Calculated properties

tetragonal Au$_3$Ca$_2$GaZn$_4$ (space group P$\bar{4}$m2) / r²SCAN / absorptive part of the interband relative permittivity at 0.5 eV 81 / absorptive part of the interband relative permittivity at 0.75 eV 51 / absorptive part of the interband relative permittivity at 1 eV 40 / absorptive part of the interband relative permittivity at 1.25 eV 28 / absorptive part of the interband relative permittivity at 1.5 eV 27 / absorptive part of the interband relative permittivity at 2 eV 13
Er-211 (Er211) / GGA-PBE (remark: 4f moments left out) / spin magnetic moment of Cu 0.54 μB
tetragonal B$_2$Fe$_5$Hf$_2$Nb (space group P4/mbm) / r²SCAN / DOS at the Fermi level (SOC included) 0.19 per eV per atom / cohesive energy per atom with spin-orbit coupling (SOC) 5.64 eV per atom
rhombohedral As$_3$Cd$_4$Na (space group R$\bar{3}$m) / r²SCAN / density of states at the Fermi energy 0.005 per eV per atom
monoclinic MnNiO$_6$Sc$_2$ (space group P2$_1$/c), evaluated at temperature T = 600 K / r2SCAN+U / cutoff frequency for 50% of the phonon heat transport in 100 nm grains 99 cm^-1 / cutoff frequency for 90% of the phonon heat transport in 100 nm grains 369 cm^-1
MoPt$_2$Si$_3$ in contact with CdZnTe$_2$(110) / r²SCAN / interfacial energy γ 0.77 J/m2
tetragonal Nb$_2$RhTa$_3$ (space group P4/mmm) / GGA-PBEsol / lowest optical phonon frequency at Γ (imaginary shown as negative) 73.49 cm^-1 / basal-plane resistivity due to electron-phonon scattering at room temperature 15.90 uOhm cm / phonon-limited resistivity along the c axis at room temperature 33.03 uOhm cm / electron-phonon coupling constant λ 0.633 / average distance an electron travels between collisions at room temperature 5.359 nm
tetragonal CaMgN$_2$Rh$_2$ (space group P4/mmm) / WC / density of states within about 0.2 eV of the Fermi energy 0.489 states/eV per atom
orthorhombic CsO$_8$S$_2$Sb (space group P2$_1$2$_1$2$_1$) / r²SCAN / formation enthalpy -1.62 eV per atom
orthorhombic BiCr$_2$O$_8$Pt (space group Cmmm) / r²SCAN / Curie–Weiss temperature 310 K
orthorhombic Bi$_2$CaO$_8$Ta (space group Cmmm) / r²SCAN / ρλ along the worst axis 191 ×10⁻¹⁶ Ω m²
monoclinic AgLaSe$_3$Sn (space group P2$_1$/m) / r2SCAN+rVV10 / vibrational free energy F$_{vib}$ at T = 50 K 18 meV per atom / vibrational free energy F$_{vib}$ at T = 100 K 11 meV per atom / vibrational free energy F$_{vib}$ at T = 200 K -18 meV per atom / vibrational free energy F$_{vib}$ at T = 298 K -59 meV per atom / vibrational free energy F$_{vib}$ at T = 600 K -229 meV per atom / vibrational free energy F$_{vib}$ at T = 1000 K -514 meV per atom
tetragonal AgSn$_2$ (space group I4/mmm) / r²SCAN / CIELAB lightness 93 / CIELAB a* 0.00 / color parameter b* 2 / metric chroma C*$_{ab}$ 2
orthorhombic AuBiRb$_2$ (space group Cmcm) / r2SCAN+rVV10 / bulk modulus 17 GPa
trigonal magnesium tantalate (space group P321) / r²SCAN / ratio of bulk modulus to shear modulus 1.82 / longitudinal wave speed c$_L$ 6.67 km/s / transverse sound velocity 3.76 km/s / Debye-averaged speed of sound 4.18 km/s / Θ$_D$ 560 K / κ$_L$,min 1.6 W/(m·K)
orthorhombic BaGa$_2$Te$_4$ (space group Cccm), evaluated at temperature T = 300 K / r2SCAN+rVV10 / median v$_g$ (heat carriers, highest-κ direction) 1.2 km/s / median relaxation time τ of the heat carriers in the direction of maximum thermal conductivity 17 ps